{"compound": "Cu1 Mg1 Na1 Se4 Sn1", "space_group": "I-4, tetragonal", "method": "r2SCAN", "unit-cell volume (Z = 2) [Å³]": 426.3}
{"compound": "Au1 Ga4 Mg5", "space_group": "R-3m, rhombohedral", "method": "PBEsol", "unit-cell volume (hexagonal axes, 30 atoms) [Å³]": 567.4}
{"compound": "Ca1 O8 Sn1 Sr1 Ti2", "space_group": "Cm, monoclinic", "method": "Hartree-Fock", "unit-cell volume [Å³]": 352.5, "number of formula units Z": 2}
{"compound": "Ag1 Se4 Zr2", "space_group": "P-3m1, trigonal", "method": "r²SCAN+D4", "unit-cell volume (14 atoms) [Å³]": 360.1}
{"compound": "NbV2S6", "space_group": "Cm", "method": "HSE06+D3(BJ)", "unit-cell volume [Å³]": 306.5, "number of formula units Z": 2}
{"compound": "cubic BaF2", "space_group": "Fm-3m", "method": "PET-MAD (a learned potential that was trained on r²SCAN), at its own relaxed structure and not DFT's", "unit-cell volume [Å³]": 237.2, "number of atoms in the cell": 12}
{"compound": "In3Al2N3Sb2", "space_group": "Imm2", "method": "PET-OMat-S (machine-learned potential)", "unit-cell volume (20 atoms) [Å³]": 403.9}
{"compound": "ZnSe", "space_group": "I-43m", "method": "r2SCAN", "unit-cell volume (Z = 8) [Å³]": 463.1, "volume per atom [Å³]": 28.94}
{"compound": "La1 P2 Pt6 Sr1", "space_group": "P4mm, tetragonal", "method": "r2SCAN", "unit-cell volume (Z = 1) [Å³]": 183.7, "volume per atom [Å³]": 18.37}
{"compound": "full-Heusler TiRu2Si", "method": "r²SCAN+SOC", "unit-cell volume (16 atoms) [Å³]": 211.7}
{"compound": "Cd1 Mg1 O7 P2", "space_group": "C2, monoclinic", "method": "r2SCAN", "unit-cell volume (22 atoms) [Å³]": 251.0}
{"compound": "Ga3 In1 N4", "space_group": "R3m, rhombohedral", "method": "PBEsol0", "unit-cell volume (hexagonal axes) [Å³]": 289.7, "number of formula units Z": 3}
{"compound": "Cd2Hg2S3Se", "space_group": "P3m1", "method": "PET-OMat-S (machine-learned potential)", "unit-cell volume (8 atoms) [Å³]": 220.0, "volume per atom [Å³]": 27.50}
{"compound": "O5 S1 Sb1", "space_group": "P-1, triclinic", "method": "r2SCAN", "unit-cell volume [Å³]": 193.5, "number of atoms in the cell": 14}
{"compound": "Al1 Na1 S2", "space_group": "P-4m2, tetragonal", "method": "HSE06", "unit-cell volume (4 atoms) [Å³]": 91.15}
{"compound": "orthoferrite samarium ferrite", "space_group": "Pnma, orthorhombic", "method": "PBEsol", "unit-cell volume [Å³]": 227.8, "number of formula units Z": 4, "volume per atom [Å³]": 11.39}
{"compound": "CdSb2S4", "space_group": "C2/m", "method": "rVV10", "unit-cell volume [Å³]": 704.1, "number of formula units Z": 4, "volume per atom [Å³]": 25.15}
{"compound": "Al3 Au1 Ca3 Ge2", "space_group": "P-62m, hexagonal", "method": "r²SCAN+rVV10", "unit-cell volume (Z = 1) [Å³]": 184.0, "volume per atom [Å³]": 20.44}
{"compound": "Cu1 O12 P4 Zn1", "space_group": "C2/c, monoclinic", "method": "r2SCAN", "unit-cell volume (Z = 4) [Å³]": 843.1, "volume per atom [Å³]": 11.71}
{"compound": "Mn2Fe3GaS8", "space_group": "R-3m", "method": "HISS", "remark": "doubtful", "unit-cell volume (hexagonal axes, Z = 3) [Å³]": 738.4}
{"compound": "iridium (Ir)", "method": "PBE", "unit-cell volume [Å³]": 58.05, "number of atoms in the cell": 4}
{"compound": "Al2Pt", "space_group": "I4/mmm", "method": "rVV10", "unit-cell volume [Å³]": 93.73, "number of formula units Z": 2}
{"compound": "chalcopyrite AgAlSe2", "space_group": "I-42d", "method": "r2SCAN", "unit-cell volume [Å³]": 393.1, "number of formula units Z": 4}
{"compound": "Pb2 Se2 Sn1 Te1", "space_group": "Immm, orthorhombic", "method": "PBE", "unit-cell volume (Z = 2) [Å³]": 372.0}